Simulation summary

[r²SCAN] tetragonal Ce2CaS2F4 in I4/mmm: magnetic moment = 0.22 Bohr magnetons per atom
[r²SCAN+rVV10 with HSE06 band edges] Pbcn Mo2C(010)/P2_12_12_1 BaSiO3(001) contact (remark: this method failed a lab check: a barrier's change between two metals on one substrate): Schottky barrier to the conduction band = 1.59 eV, Schottky barrier to the valence band = 4.87 eV
[r²SCAN] tetragonal CuCeNTe in P4/nmm: mean atomic volume = 19.3 A^3/atom
[r²SCAN] monoclinic PdNa2F5 in C2/m: electron effective mass along b = 0.29 mₑ, electron effective mass at 6° from the c axis = 36 mₑ
[HSE06+SOC] Zn0.375Cd0.625Se/Zn0.5625Cd0.4375Se heterojunction on a (001) InP substrate: conduction-band edge of Zn0.5625Cd0.4375Se above that of Zn0.375Cd0.625Se = 0.157 eV, valence-band edge of Zn0.375Cd0.625Se above that of Zn0.5625Cd0.4375Se = 0.00136 eV, calculated energy gap of Zn0.375Cd0.625Se = 1.62 eV, calculated energy gap of Zn0.5625Cd0.4375Se = 1.78 eV
[r²SCAN] hexagonal Ru6MoW in P-6m2: lightness (L*) = 83, CIE a* = 1, CIELAB b* = -1, chroma in the CIE L*a*b* colour space = 1
[r²SCAN shifted to the HSE06 gap+SOC] Pb2B2S5 in P41212: calculated E_onset − E_g = 0.20 eV, energy at which direct absorption first reaches 10 per micrometre = 2.55 eV, direct optical absorption coefficient α at λ = 589 nm = 0.41 per μm, photovoltaic efficiency limit of a 0.5 μm film from direct optical transitions = 17.8 %
[GGA-PBEsol] CrB-type niobium monoboride, (001) plane strained biaxially by +0.8%: lowest zone-centre optic mode frequency (negative when imaginary) = 221.8 cm^-1
[r²SCAN+rVV10] F-43m Li2AgSb(110) on Fddd InOF(011): separation work = 1.29 J/m², shortest interfacial contact distance = 1.78 Å, dipole-induced potential shift at the interface = -0.359 eV
[WC] rhombohedral SnPdTe2 in R-3m: lowest zone-centre optic mode frequency (negative when imaginary) = 87.07 cm^-1
[r²SCAN] rhombohedral Au6Pd12Zr in R-3: density of electronic states at ε_F = 0.39 per eV per atom
[Boltzmann equation in PET-MAD, on a structure that the potential relaxed and DFT didn't] MgZnTe2 in P-4m2, temperature: 300: off-diagonal fraction κ_OD/κ_L at 300 K (phonon Boltzmann transport, MLFF) = 0.46 %, τ_4ph⁻¹/τ_tot⁻¹ for heat-carrying phonons at T = 300 K (machine-learned potential, Boltzmann equation) = 20.3 %, phonon mean-free-path at a normalised accumulated thermal conductivity of 0.5 at 300 K (Peierls–Boltzmann equation, ML interatomic potential) = 266.6 nm, lattice contribution to the a-axis thermal conductivity at 300 K (MLFF + BTE) = 15.48 W/mK, κ_ph,b (300 K, MLIP + BTE) = 15.48 W/mK, κ_L,c(300 K) from MLIP + phonon BTE = 13.14 W/mK
[r²SCAN] hexagonal Al11ZnLaO19 in P6_3mc, at 600 kelvin: 100 × F_cubic/F_harmonic at classical thermal displacements = 16, four-phonon percentage of the total scattering rate of heat-carrying phonons = 10, percent of lattice heat conduction due to interband phonon tunneling = 36
[r²SCAN+rVV10] rhombohedral UCe3Tl3S8 in R-3m: spin splitting between the valence band edges = 1.21 eV, opposite-spin conduction band edge above the CBM = 0.76 eV
[r²SCAN] ZnTe(110)/TaRu interface: interface energy per unit area = 0.75 J/m²
[PBEsol+D3(BJ)] cubic boron phosphide, ε_biax = -3.6% in the (111) plane, all other strains zero: elastic strain energy = 49.30 meV atom⁻¹, average in-plane stress (σ_xx + σ_yy)/2 (tensile > 0) = -20.27 GPa
[r²SCAN+SOC] monoclinic Ag3Ca2AsO6 in C2/m: intrinsic carrier density at 900 K = 2.5e+16 cm^-3
[r²SCAN+rVV10] Fm-3m ScS(100)/Cmce BaB2Se6(001) (remark: this method failed a lab check: work of separation): separation work = 0.786 J/m²
[r²SCAN+rVV10 shifted to the HSE06 gap] monoclinic C13H17FO3S in P2_1: energy at which direct absorption first reaches 1 per micrometre = 5.20 eV, calculated E_onset − E_g = 0.12 eV, energy at which direct absorption first reaches 10 per micrometre = 5.22 eV, direct optical absorption coefficient α at λ = 589 nm = 0.00 per μm, photovoltaic efficiency limit of a 0.5 μm film from direct optical transitions = 0.0 %
[r²SCAN shifted to the HSE06 gap] SrIn2F6 in C2/c: long-wavelength refractive index = 1.56, high-frequency dielectric constant = 2.42, 589 nm refractive index = 1.59, optical birefringence (λ → ∞) = 0.109, optical birefringence at 589 nm = 0.140, ν_d = 22
[SevenNet-0 (machine-learned potential)] orthorhombic GaLiSSe in I2_12_12_1, ε_biax = -3% in the (010) plane, all other strains zero: lowest zone-centre optic mode frequency (negative when imaginary) = 77.46 cm^-1
[r²SCAN+rVV10 with HSE06 band edges] P-3m1 SrMg2As2(10-11) on I-42d ZnSnAs2(110): valence-band edge of SrMg2As2 above that of ZnSnAs2 = -0.350 eV, conduction-band edge of SrMg2As2 above that of ZnSnAs2 = 0.865 eV
[r²SCAN] orthorhombic GaPt2 in Pnma: spectral extent of optical hyperbolicity = 0.00 eV, avg. Im ε_inter for λ from 800 to 2500 nm = 39
[r²SCAN+rVV10] monoclinic AuAsTe in Cm: electron occupation of the 5s subshell per tellurium atom = 1.9, Te 5s-band center vs. E_F (occupied states) = -11.68 eV, electron occupation of the 5p subshell per tellurium atom = 4.1, Te 5p-band center vs. E_F (occupied states) = -3.53 eV